r2SCAN gives hexagonal La2O2S (P-3m1, trigonal) a mean phonon frequency (La) of 138 cm-1, a mean phonon frequency (O) of 343 cm-1 and a mean phonon frequency (S) of 213 cm-1.
r2SCAN+rVV10 gives As2Se2S (C2/m, monoclinic) a mean phonon frequency (As) of 143 cm-1, a mean phonon frequency (Se) of 130 cm-1 and a mean phonon frequency (S) of 220 cm-1.
r2SCAN predicts that Pt2TbSi2 (I4/mmm, tetragonal) has a mean phonon frequency (Tb) of 97 cm-1, a mean phonon frequency (Pt) of 85 cm-1 and a mean phonon frequency (Si) of 313 cm-1.
r2SCAN predicts that ErFe2B2 (I4/mmm) has a mean phonon frequency (Er) of 130 cm-1, a mean phonon frequency (Fe) of 259 cm-1 and a mean phonon frequency (B) of 453 cm-1.
r2SCAN gives Na3RuO4 (C2/m) a mean phonon frequency (Na) of 218 cm-1, a mean phonon frequency (Ru) of 254 cm-1 and a mean phonon frequency (O) of 424 cm-1.
r2SCAN+rVV10 predicts that MnBi2Se4 (C2/m, monoclinic) has a mean phonon frequency (Bi) of 74 cm-1, a mean phonon frequency (Mn) of 127 cm-1 and a mean phonon frequency (Se) of 127 cm-1.
r2SCAN predicts that bowieite (Rh2S3) has a mean phonon frequency (Rh) of 194 cm-1 and a mean phonon frequency (S) of 329 cm-1.
r2SCAN gives EuMgH4 (Cmc21) a mean phonon frequency (Eu) of 86 cm-1, a mean phonon frequency (Mg) of 255 cm-1 and a mean phonon frequency (H) of 920 cm-1.
r2SCAN gives CaSi2B2O8 (P-1, triclinic) a mean phonon frequency (Ca) of 183 cm-1, a mean phonon frequency (Si) of 514 cm-1, a mean phonon frequency (B) of 820 cm-1 and a mean phonon frequency (O) of 585 cm-1.
r2SCAN+rVV10 gives CdMgTe2 (I-42d, tetragonal) a mean phonon frequency (Mg) of 229 cm-1, a mean phonon frequency (Cd) of 94 cm-1 and a mean phonon frequency (Te) of 100 cm-1.
r2SCAN gives PuB2H8 (R-3m, rhombohedral) a mean phonon frequency of 1051 cm-1, a Debye temperature of the mean phonon frequency of 2016 K, a widest phonon gap of 1019 cm-1, a zero point energy of 195.4 meV/atom and an isochoric specific heat at 298 K of 0.412 J/(g K).
r2SCAN+rVV10 gives FeTe (Cmme, orthorhombic) a mean phonon frequency (Fe) of 181 cm-1 and a mean phonon frequency (Te) of 111 cm-1.
r2SCAN+rVV10 predicts that LiGaN4H8 (P21, monoclinic) has a mean phonon frequency (Li) of 409 cm-1, a mean phonon frequency (Ga) of 208 cm-1, a mean phonon frequency (N) of 510 cm-1 and a mean phonon frequency (H) of 1632 cm-1.
r2SCAN gives HfMo2 (Fd-3m) a mean phonon frequency (Hf) of 119 cm-1 and a mean phonon frequency (Mo) of 192 cm-1.
r2SCAN predicts that Ga2SrP2 (P63/mmc, hexagonal) has a mean phonon frequency (Sr) of 122 cm-1, a mean phonon frequency (Ga) of 162 cm-1 and a mean phonon frequency (P) of 269 cm-1.
r2SCAN predicts that Ru2CuO6 (P42/mnm, tetragonal) has a mean phonon frequency of 374 cm-1, a Debye temperature of the mean phonon frequency of 717 K, a widest phonon gap of 0 cm-1, a zero point energy of 69.5 meV/atom and an isochoric specific heat at 298 K of 0.467 J/(g K).
r2SCAN+rVV10 predicts that Cs4HF3 (Pm-3m, cubic) has a mean phonon frequency (Cs) of 58 cm-1, a mean phonon frequency (H) of 655 cm-1 and a mean phonon frequency (F) of 151 cm-1.
r2SCAN+rVV10 predicts that Zn(H2PO4)2·2H2O (P21/c) has a mean phonon frequency (Zn) of 160 cm-1, a mean phonon frequency (H) of 1641 cm-1, a mean phonon frequency (P) of 634 cm-1 and a mean phonon frequency (O) of 493 cm-1.
r2SCAN+rVV10 predicts that SnCa4Te5 (I4/mmm, tetragonal) has a mean phonon frequency (Ca) of 158 cm-1, a mean phonon frequency (Sn) of 72 cm-1 and a mean phonon frequency (Te) of 90 cm-1.
r2SCAN gives La7GdO12 (I212121) a mean phonon frequency (La) of 141 cm-1, a mean phonon frequency (Gd) of 135 cm-1 and a mean phonon frequency (O) of 335 cm-1.
r2SCAN predicts that GaAuMg (P-62m, hexagonal) has a mean phonon frequency (Mg) of 204 cm-1, a mean phonon frequency (Au) of 77 cm-1 and a mean phonon frequency (Ga) of 135 cm-1.
r2SCAN predicts that Ag6PF12 (R-3, rhombohedral) has a mean phonon frequency (Ag) of 88 cm-1, a mean phonon frequency (P) of 596 cm-1 and a mean phonon frequency (F) of 288 cm-1.
r2SCAN predicts that BaTaO3 (Pm-3m) has a mean phonon frequency (Ba) of 108 cm-1, a mean phonon frequency (Ta) of 178 cm-1 and a mean phonon frequency (O) of 414 cm-1.
r2SCAN gives BaZnSi3O8 (P-1) a mean phonon frequency (Ba) of 92 cm-1, a mean phonon frequency (Zn) of 191 cm-1, a mean phonon frequency (Si) of 598 cm-1 and a mean phonon frequency (O) of 502 cm-1.